DFT results

compound	space group	theory	result
CaIr2Al3	Cmcm, #63	r2SCAN	interband ε2 (3 eV) 6.2; interband ε2 (5 eV) 8.5
V2RhPd	P4/mmm, #123	r2SCAN	interband ε2 (0.5 eV) 77; interband ε2 (0.75 eV) 53; interband ε2 (1 eV) 52; interband ε2 (1.25 eV) 41; interband ε2 (1.5 eV) 42; interband ε2 (2 eV) 35
La2ReOs2B5	C2, #5	r2SCAN	interband ε2 (0.5 eV) 23; interband ε2 (0.75 eV) 24; interband ε2 (1 eV) 19; interband ε2 (1.25 eV) 19; interband ε2 (1.5 eV) 20; interband ε2 (2 eV) 17
Sr2MgFeO6	Fm-3m	r2SCAN+U	interband ε2 (0.5 eV) 9.2; interband ε2 (0.75 eV) 2.9; interband ε2 (1 eV) 1.3; interband ε2 (1.25 eV) 0.53; interband ε2 (1.5 eV) 0.29; interband ε2 (2 eV) 1.0
V3WIr4	Cmmm, #65	r2SCAN	interband ε2 (0.5 eV) 78; interband ε2 (0.75 eV) 53; interband ε2 (1 eV) 39; interband ε2 (1.25 eV) 30; interband ε2 (1.5 eV) 27; interband ε2 (2 eV) 36
YScPdPt	F-43m, #216	r2SCAN	interband ε2 (3 eV) 3.9; interband ε2 (5 eV) 12
Ca2NiCu3Sn4	P-4m2, #115	r2SCAN	interband ε2 (3 eV) 11; interband ε2 (5 eV) 7.0
Mg2Pt2ZnSi	Ibam, #72	r2SCAN	interband ε2 (3 eV) 6.9; interband ε2 (5 eV) 5.9
RhIr8	I4/mmm	r2SCAN	interband ε2 (0.5 eV) 95; interband ε2 (0.75 eV) 62; interband ε2 (1 eV) 48; interband ε2 (1.25 eV) 39; interband ε2 (1.5 eV) 36; interband ε2 (2 eV) 36
Ni5GeTe2	I4/mmm, #139	r2SCAN+rVV10	interband ε2 (3 eV) 6.3; interband ε2 (5 eV) 7.7
YAuSi	P-6m2, #187	r2SCAN	interband ε2 (3 eV) 6.9; interband ε2 (5 eV) 10
Pd5GaP	P4/mmm, #123	r2SCAN	interband ε2 (0.5 eV) 13; interband ε2 (0.75 eV) 22; interband ε2 (1 eV) 52; interband ε2 (1.25 eV) 57; interband ε2 (1.5 eV) 36; interband ε2 (2 eV) 31
Y2Sc2Ge2C	I4/mmm, #139	r2SCAN	interband ε2 (3 eV) 9.5; interband ε2 (5 eV) 8.1
Y6RuRh5	Cmmm, #65	r2SCAN	interband ε2 (0.5 eV) 74; interband ε2 (0.75 eV) 48; interband ε2 (1 eV) 33; interband ε2 (1.25 eV) 19; interband ε2 (1.5 eV) 14; interband ε2 (2 eV) 9.3
ScNiZn2	F-43m	r2SCAN	interband ε2 (3 eV) 9.6; interband ε2 (5 eV) 9.0
In5Sn	R32, #155	r2SCAN	interband ε2 (3 eV) 4.0; interband ε2 (5 eV) 1.0
Pd2Be	I4/mmm, #139	r2SCAN	interband ε2 (3 eV) 10; interband ε2 (5 eV) 5.2
YIr6Ge3Si	P-6m2, #187	r2SCAN	interband ε2 (3 eV) 19; interband ε2 (5 eV) 11
Sr4Ni3Bi8	P-4m2, #115	r2SCAN+rVV10	interband ε2 (3 eV) 4.8; interband ε2 (5 eV) 7.6
LuCuSn	P63/mmc	r2SCAN	interband ε2 (0.5 eV) 13; interband ε2 (0.75 eV) 35; interband ε2 (1 eV) 49; interband ε2 (1.25 eV) 25; interband ε2 (1.5 eV) 21; interband ε2 (2 eV) 17
NbVGa2	P4/mmm, #123	r2SCAN	interband ε2 (3 eV) 13; interband ε2 (5 eV) 11
Y3Pd4P4	Immm	r2SCAN	interband ε2 (3 eV) 13; interband ε2 (5 eV) 7.9
Y2Au4GaAl3	P-4m2	r2SCAN	interband ε2 (0.5 eV) 58; interband ε2 (0.75 eV) 32; interband ε2 (1 eV) 26; interband ε2 (1.25 eV) 22; interband ε2 (1.5 eV) 18; interband ε2 (2 eV) 12
MgRuSn4	I4/mcm	r2SCAN	interband ε2 (3 eV) 26; interband ε2 (5 eV) 9.7
Ti5Ga2As	Amm2, #38	r2SCAN	interband ε2 (0.5 eV) 50; interband ε2 (0.75 eV) 38; interband ε2 (1 eV) 32; interband ε2 (1.25 eV) 31; interband ε2 (1.5 eV) 32; interband ε2 (2 eV) 21
Mn2FeGe	F-43m, #216	r2SCAN	interband ε2 (3 eV) 16; interband ε2 (5 eV) 11
Co7Pt	Fm-3m, #225	r2SCAN	interband ε2 (0.5 eV) 109; interband ε2 (0.75 eV) 77; interband ε2 (1 eV) 40; interband ε2 (1.25 eV) 31; interband ε2 (1.5 eV) 23; interband ε2 (2 eV) 20
ScCo6Ge4Si2	P6/mmm	r2SCAN	interband ε2 (0.5 eV) 56; interband ε2 (0.75 eV) 34; interband ε2 (1 eV) 27; interband ε2 (1.25 eV) 31; interband ε2 (1.5 eV) 25; interband ε2 (2 eV) 9.4
La2NiCu2	C2/m, #12	r2SCAN	interband ε2 (0.5 eV) 88; interband ε2 (0.75 eV) 56; interband ε2 (1 eV) 38; interband ε2 (1.25 eV) 33; interband ε2 (1.5 eV) 27; interband ε2 (2 eV) 17
La2GaBi4	P-4m2, #115	r2SCAN+rVV10	interband ε2 (3 eV) 18; interband ε2 (5 eV) 7.5
Sc3AuAl2	P4/mmm, #123	r2SCAN	interband ε2 (0.5 eV) 33; interband ε2 (0.75 eV) 36; interband ε2 (1 eV) 36; interband ε2 (1.25 eV) 29; interband ε2 (1.5 eV) 28; interband ε2 (2 eV) 21
Mn2CoSi	I4/mmm, #139	r2SCAN	interband ε2 (3 eV) 22; interband ε2 (5 eV) 8.8